Computed values

When SrWF₆ in P312 is calculated with BEEF-vdW, the lowest optical phonon at the zone centre (negative if imaginary) is 55.65 cm⁻¹.

We ran rVV10 on alpha-diarsenic tritelluride in C2/m (uniaxial strain ∥ [001]: -4.5%, transverse dimensions constant) and found that its lowest optical phonon at the zone centre (negative if imaginary) is 44.54 cm⁻¹.

We ran r²SCAN+rVV10 on lead monoselenide in P6₃mc and found that its lowest optical phonon at the zone centre (negative if imaginary) is 17.72 cm⁻¹.

We ran DFT (PBEsol) on cobalt disilicide in I4/mcm (at 1.5 GPa) and found that its lowest optical phonon at the zone centre (negative if imaginary) is 176.7 cm⁻¹.

We ran r²SCAN+D3(BJ) on TaNbPt₂S₆Se₂ in Cm (-1.5% biaxial strain parallel to (001)) and found that its lowest optical phonon at the zone centre (negative if imaginary) is 54.50 cm⁻¹.

We ran DFT (r2SCAN) on mercury(II) selenide in R3m and found that its lowest optical phonon at the zone centre (negative if imaginary) is 19.03 cm⁻¹.

When AgMn2GaTe4 in I-42m is calculated with hybrid DFT (HSE06), the lowest optical phonon at the zone centre (negative if imaginary) is 38.93 cm⁻¹.

When TiP₂O₆F₂ in P3̄m1 (-1.5% biaxial strain parallel to (0001)) is calculated with r²SCAN+D3(BJ), the lowest optical phonon at the zone centre (negative if imaginary) is -105.5 cm⁻¹.

When Cd₇S₃SeTe₃ in R3m is calculated with Stillinger-Weber (force field), the lowest optical phonon at the zone centre (negative if imaginary) is 27.30 cm⁻¹.

We ran DFT (r2SCAN) on HfZrSi₂O₈ in I4̄ (+1.2% biaxial strain parallel to (001)) and found that its lowest optical phonon at the zone centre (negative if imaginary) is 170.4 cm⁻¹, its mean lattice thermal conductivity at 300 K is 12.69 W/(m K), its lattice thermal conductivity across the c axis at 300 K is 13.93 W/(m K), its lattice thermal conductivity along the c axis at 300 K is 10.21 W/(m K) and its mean lattice thermal conductivity at 300 K with a single isotope of each element is 12.81 W/(m K).

We ran DFT (PBEsol) on germanium carbide in R3m and found that its lowest optical phonon at the zone centre (negative if imaginary) is 77.66 cm⁻¹, its mean electronic relative permittivity is 8.070, its long-wavelength refractive index (mean over directions) is 2.841 and its birefringence (extraordinary less ordinary index) is 0.029.

We ran DFT (PBEsol) on CdNiSnSe₄ in I4̄ (remark: not the ground state) and found that its lowest optical phonon at the zone centre (negative if imaginary) is 34.61 cm⁻¹.